tetragonal CaPdSi [P4/nmm, tetragonal] by SCAN => density of states within about 0.2 eV of the Fermi level 0.556 states/eV per atom
tetragonal MoNi2Ag [P4/mmm, tetragonal] by DFT-PBEsol => density of states within about 0.2 eV of the Fermi level 0.685 states/eV per atom, mean Fermi velocity 4.354 10⁵ m/s